crystal, symmetry, method, result
Ba4Au, Pm-3m, DFT (r2SCAN), ħω_p 1.97 eV; √⟨v_F²⟩ 3.87 ×10⁵ m/s; λ × ρ0 51.4 ×10⁻¹⁶ Ω m²
TaV₂WMo₅, Cmc2₁, DFT (r2SCAN), ħω_p 6.06 eV; √⟨v_F²⟩ 6.72 ×10⁵ m/s; λ × ρ0 9.70 ×10⁻¹⁶ Ω m²; smallest principal plasma frequency 5.73 eV; highest plasma frequency ωp in any direction 6.61 eV; ρ0λ along the best axis 8.26 ×10⁻¹⁶ Ω m²
Pt₉SnSb₂, P2/m, DFT (r2SCAN), ħω_p 2.66 eV; √⟨v_F²⟩ 3.13 ×10⁵ m/s; λ × ρ0 23.3 ×10⁻¹⁶ Ω m²; smallest principal plasma frequency 1.83 eV; highest plasma frequency ωp in any direction 3.14 eV; ρ0λ along the best axis 16.6 ×10⁻¹⁶ Ω m²
ScHf₄Rh₅, P4/mmm, DFT (r2SCAN), ħω_p 5.79 eV; √⟨v_F²⟩ 5.13 ×10⁵ m/s; λ × ρ0 8.02 ×10⁻¹⁶ Ω m²; smallest principal plasma frequency 5.71 eV; highest plasma frequency ωp in any direction 5.83 eV; ρ0λ along the best axis 7.62 ×10⁻¹⁶ Ω m²
NbPtAu, Cmcm, DFT (r2SCAN), ħω_p 4.90 eV; √⟨v_F²⟩ 5.18 ×10⁵ m/s; λ × ρ0 11.5 ×10⁻¹⁶ Ω m²; smallest principal plasma frequency 3.49 eV; highest plasma frequency ωp in any direction 5.97 eV; ρ0λ along the best axis 8.11 ×10⁻¹⁶ Ω m²
Sc2AgGa, Fm-3m, DFT (r2SCAN), ħω_p 3.40 eV; √⟨v_F²⟩ 4.05 ×10⁵ m/s; λ × ρ0 17.7 ×10⁻¹⁶ Ω m²
Ti₃Ni₄Zn, R3̄m, DFT (r2SCAN), ħω_p 3.24 eV; √⟨v_F²⟩ 2.53 ×10⁵ m/s; λ × ρ0 12.9 ×10⁻¹⁶ Ω m²; smallest principal plasma frequency 3.00 eV; highest plasma frequency ωp in any direction 3.36 eV; ρ0λ along the best axis 12.1 ×10⁻¹⁶ Ω m²
Li3Ga2, R-3m, DFT (r2SCAN), ħω_p 5.72 eV; √⟨v_F²⟩ 10.3 ×10⁵ m/s; λ × ρ0 15.6 ×10⁻¹⁶ Ω m²; smallest principal plasma frequency 5.27 eV; highest plasma frequency ωp in any direction 5.93 eV; ρ0λ along the best axis 14.5 ×10⁻¹⁶ Ω m²
Ti₂AuZn₆, Cmmm, DFT (r2SCAN), ħω_p 2.91 eV; √⟨v_F²⟩ 3.34 ×10⁵ m/s; λ × ρ0 21.7 ×10⁻¹⁶ Ω m²; smallest principal plasma frequency 2.15 eV; highest plasma frequency ωp in any direction 3.34 eV; ρ0λ along the best axis 15.7 ×10⁻¹⁶ Ω m²
CaGa₅, I4/mmm, DFT (r2SCAN), ħω_p 5.16 eV; √⟨v_F²⟩ 9.46 ×10⁵ m/s; λ × ρ0 18.9 ×10⁻¹⁶ Ω m²; smallest principal plasma frequency 1.46 eV; highest plasma frequency ωp in any direction 6.23 eV; ρ0λ along the best axis 13.2 ×10⁻¹⁶ Ω m²
HfPt₆Zn₅, Cmmm, DFT (r2SCAN), ħω_p 5.16 eV; √⟨v_F²⟩ 8.70 ×10⁵ m/s; λ × ρ0 16.6 ×10⁻¹⁶ Ω m²; smallest principal plasma frequency 3.28 eV; highest plasma frequency ωp in any direction 6.78 eV; ρ0λ along the best axis 9.80 ×10⁻¹⁶ Ω m²
La₆ZnGe, I4/mmm, DFT (r2SCAN), ħω_p 2.46 eV; √⟨v_F²⟩ 2.96 ×10⁵ m/s; λ × ρ0 26.0 ×10⁻¹⁶ Ω m²; smallest principal plasma frequency 2.00 eV; highest plasma frequency ωp in any direction 2.66 eV; ρ0λ along the best axis 22.2 ×10⁻¹⁶ Ω m²
La3YMg, C2/m, DFT (r2SCAN), ħω_p 2.29 eV; √⟨v_F²⟩ 2.52 ×10⁵ m/s; λ × ρ0 25.5 ×10⁻¹⁶ Ω m²; smallest principal plasma frequency 1.92 eV; highest plasma frequency ωp in any direction 2.61 eV; ρ0λ along the best axis 19.3 ×10⁻¹⁶ Ω m²
Ti₅TaAl₄, P4/mmm, DFT (r2SCAN), ħω_p 2.84 eV; √⟨v_F²⟩ 2.94 ×10⁵ m/s; λ × ρ0 20.1 ×10⁻¹⁶ Ω m²; smallest principal plasma frequency 0.86 eV; highest plasma frequency ωp in any direction 3.42 eV; ρ0λ along the best axis 14.1 ×10⁻¹⁶ Ω m²
Ca3Zn3In8, Immm, DFT (r2SCAN), ħω_p 4.27 eV; √⟨v_F²⟩ 7.15 ×10⁵ m/s; λ × ρ0 20.6 ×10⁻¹⁶ Ω m²; smallest principal plasma frequency 4.18 eV; highest plasma frequency ωp in any direction 4.33 eV; ρ0λ along the best axis 19.2 ×10⁻¹⁶ Ω m²
SrLaAuSi₃, Fmmm, DFT (r2SCAN), ħω_p 2.94 eV; √⟨v_F²⟩ 4.28 ×10⁵ m/s; λ × ρ0 25.6 ×10⁻¹⁶ Ω m²; smallest principal plasma frequency 2.44 eV; highest plasma frequency ωp in any direction 3.18 eV; ρ0λ along the best axis 21.5 ×10⁻¹⁶ Ω m²
PaRu₂Au, P4/mmm, DFT (r2SCAN), ħω_p 5.49 eV; √⟨v_F²⟩ 5.21 ×10⁵ m/s; λ × ρ0 9.35 ×10⁻¹⁶ Ω m²; smallest principal plasma frequency 4.85 eV; highest plasma frequency ωp in any direction 5.78 eV; ρ0λ along the best axis 8.19 ×10⁻¹⁶ Ω m²
Sc₅ZrGa₆, Cmmm, DFT (r2SCAN), ħω_p 3.42 eV; √⟨v_F²⟩ 3.98 ×10⁵ m/s; λ × ρ0 21.3 ×10⁻¹⁶ Ω m²; smallest principal plasma frequency 3.28 eV; highest plasma frequency ωp in any direction 3.69 eV; ρ0λ along the best axis 18.5 ×10⁻¹⁶ Ω m²
V₄GaSnN₂, P6̄m2, DFT (r2SCAN), ħω_p 2.84 eV; √⟨v_F²⟩ 2.75 ×10⁵ m/s; λ × ρ0 20.0 ×10⁻¹⁶ Ω m²; smallest principal plasma frequency 1.20 eV; highest plasma frequency ωp in any direction 3.37 eV; ρ0λ along the best axis 14.2 ×10⁻¹⁶ Ω m²
LaYCuSi₃, Fmmm, DFT (r2SCAN), ħω_p 2.91 eV; √⟨v_F²⟩ 4.75 ×10⁵ m/s; λ × ρ0 29.9 ×10⁻¹⁶ Ω m²; smallest principal plasma frequency 2.68 eV; highest plasma frequency ωp in any direction 3.19 eV; ρ0λ along the best axis 25.8 ×10⁻¹⁶ Ω m²
BaPd₂Al₃, Cmcm, DFT (r2SCAN), ħω_p 3.22 eV; √⟨v_F²⟩ 4.47 ×10⁵ m/s; λ × ρ0 22.7 ×10⁻¹⁶ Ω m²; smallest principal plasma frequency 2.61 eV; highest plasma frequency ωp in any direction 3.64 eV; ρ0λ along the best axis 15.3 ×10⁻¹⁶ Ω m²
Sc₅Mg₄Pt₄, I4/m, DFT (r2SCAN), ħω_p 2.61 eV; √⟨v_F²⟩ 2.57 ×10⁵ m/s; λ × ρ0 20.2 ×10⁻¹⁶ Ω m²; smallest principal plasma frequency 2.35 eV; highest plasma frequency ωp in any direction 3.07 eV; ρ0λ along the best axis 15.3 ×10⁻¹⁶ Ω m²
CaScMg₂Pd₄, R3̄m, DFT (r2SCAN), ħω_p 5.69 eV; √⟨v_F²⟩ 7.33 ×10⁵ m/s; λ × ρ0 11.4 ×10⁻¹⁶ Ω m²; smallest principal plasma frequency 5.19 eV; highest plasma frequency ωp in any direction 5.92 eV; ρ0λ along the best axis 10.6 ×10⁻¹⁶ Ω m²
Pd₄Si, Cmmm, DFT (r2SCAN), ħω_p 5.38 eV; √⟨v_F²⟩ 6.85 ×10⁵ m/s; λ × ρ0 12.1 ×10⁻¹⁶ Ω m²; smallest principal plasma frequency 4.62 eV; highest plasma frequency ωp in any direction 6.08 eV; ρ0λ along the best axis 10.0 ×10⁻¹⁶ Ω m²
Ca₃RhAg, Fmmm, DFT (r2SCAN), ħω_p 3.56 eV; √⟨v_F²⟩ 5.15 ×10⁵ m/s; λ × ρ0 21.3 ×10⁻¹⁶ Ω m²; smallest principal plasma frequency 3.31 eV; highest plasma frequency ωp in any direction 3.95 eV; ρ0λ along the best axis 17.6 ×10⁻¹⁶ Ω m²
BaZr₃N₄, P6₃/mmc, DFT (r2SCAN), ħω_p 4.63 eV; √⟨v_F²⟩ 6.91 ×10⁵ m/s; λ × ρ0 16.8 ×10⁻¹⁶ Ω m²; smallest principal plasma frequency 4.50 eV; highest plasma frequency ωp in any direction 4.70 eV; ρ0λ along the best axis 15.3 ×10⁻¹⁶ Ω m²
Ni₁₅RhZn₄, P4/mmm, DFT (r2SCAN), ħω_p 4.03 eV; √⟨v_F²⟩ 3.15 ×10⁵ m/s; λ × ρ0 12.1 ×10⁻¹⁶ Ω m²; smallest principal plasma frequency 3.44 eV; highest plasma frequency ωp in any direction 4.29 eV; ρ0λ along the best axis 10.1 ×10⁻¹⁶ Ω m²
ZrCuZn₃, P2₁/m, DFT (r2SCAN), ħω_p 3.61 eV; √⟨v_F²⟩ 4.33 ×10⁵ m/s; λ × ρ0 17.5 ×10⁻¹⁶ Ω m²; smallest principal plasma frequency 2.93 eV; highest plasma frequency ωp in any direction 4.57 eV; ρ0λ along the best axis 11.2 ×10⁻¹⁶ Ω m²
Co₄GeB, Pnma, DFT (r2SCAN), ħω_p 1.82 eV; √⟨v_F²⟩ 1.67 ×10⁵ m/s; λ × ρ0 26.7 ×10⁻¹⁶ Ω m²; smallest principal plasma frequency 1.06 eV; highest plasma frequency ωp in any direction 2.76 eV; ρ0λ along the best axis 12.2 ×10⁻¹⁶ Ω m²
V₆Ga₂N, I4/mmm, DFT (r2SCAN), ħω_p 2.19 eV; √⟨v_F²⟩ 2.02 ×10⁵ m/s; λ × ρ0 21.8 ×10⁻¹⁶ Ω m²; smallest principal plasma frequency 1.97 eV; highest plasma frequency ωp in any direction 2.30 eV; ρ0λ along the best axis 20.0 ×10⁻¹⁶ Ω m²
Sr₂Pd₄InBi₃, P4̄m2, r²SCAN+rVV10, ħω_p 4.34 eV; √⟨v_F²⟩ 5.97 ×10⁵ m/s; λ × ρ0 16.0 ×10⁻¹⁶ Ω m²; smallest principal plasma frequency 3.09 eV; highest plasma frequency ωp in any direction 4.85 eV; ρ0λ along the best axis 12.9 ×10⁻¹⁶ Ω m²
Th3SnC, Cmcm, DFT (r2SCAN), ħω_p 3.02 eV; √⟨v_F²⟩ 3.57 ×10⁵ m/s; λ × ρ0 20.6 ×10⁻¹⁶ Ω m²; smallest principal plasma frequency 2.11 eV; highest plasma frequency ωp in any direction 4.01 eV; ρ0λ along the best axis 12.7 ×10⁻¹⁶ Ω m²